Simulation summary

GaInZnO4 (No. 160), Be substituting for In (BeIn) by r²SCAN with HSE06 band edges (remark: further charges may be stable) -> transition level above valence band (+3/+2) 0.19 eV, transition level below conduction band (+3/+2) 2.82 eV, transition level above valence band (+2/0) 0.85 eV, transition level below conduction band (+2/0) 2.16 eV, transition level above valence band (0/-1) 0.98 eV, transition level below conduction band (0/-1) 2.03 eV
Ca2Ni7P4 (Pmn21) by r2SCAN -> formation energy -0.79 eV/atom
Ag2Pd (No. 164) by LDA -> volume 15.3 Å³/atom
ordered SnSe1.5S0.5 (No. 166) by HSE06 -> calculated band gap 1.04 eV
ordered Rb1.5Na0.5MnO4 (No. 164) by r²SCAN+U shifted to the HSE06 gap -> refractive index at 589 nm (across c) 2.03, refractive index at 589 nm (along c) 2.14
TcAgCsBr6 (No. 149) by r²SCAN+rVV10 -> distance to the next valence band of its spin 0.00 eV
Ru2SrO6(0001) surface (No. 193), outermost layer half a plane of Sr, subsurface 3 O by r2SCAN -> outer atoms move out from slab middle (Sr) -0.51 Å
CoW6Ta (No. 123) by r²SCAN+rVV10 -> magnetic moment 0.26 μB/atom
GeIn₂S₄ (#62), Pr-for-In substitution, 4c site (0.07, 0.25, 0.1), most favorable growth conditions for this defect by r²SCAN with HSE06 band edges -> formation energy with Fermi level in mid gap 0.88 eV
Y5Sb3 (No. 193) by r²SCAN+rVV10 -> states at the Fermi level 0.61 per eV per atom
LiRbS (No. 129) by derived from AFQMC on cohesion (with the RPA's size correction) -> correlation contribution to the cohesive energy 1.11 eV per atom
GaRh2YGe (No. 129) by PBEsol+DMFT -> largest lasting moment of a d shell in the paramagnet 0.018 μB, largest instantaneous moment of a d shell 1.192 μB, mass enhancement of the quasiparticles 1.044
Y2Cl3 (No. 12), T = 600 K by r²SCAN+rVV10 -> median speed (heat carriers along the best direction) 1.9 km/s, median lifetime (heat carriers along the best direction) 4.2 ps
C4H11NO2Te (No. 31) by HSE06+D3 -> calculated smallest direct gap 4.354 eV, hole mass (harmonic mean over directions) 1.440 m_e
V4TaTi (No. 216) by r2SCAN -> unscreened plasma energy of free electrons 3.48 eV, lowest plasmon 10.53 eV, sunlight absorbed by an opaque piece 37 %, daylight through a 10 nm film 10 %, mean interband ε2 from 800 to 2500 nm 42
MnBaSe3 (No. 11) by r²SCAN+rVV10 -> electrons per atom (filled shells, Ba 5p) 6.0, band centre from the Fermi level (filled shells, Ba 5p) -13.03 eV, electrons per atom (filled shells, Mn 3d) 5.4, band centre from the Fermi level (filled shells, Mn 3d) -3.17 eV, electrons per atom (filled shells, Se 4p) 4.8, band centre from the Fermi level (filled shells, Se 4p) -2.57 eV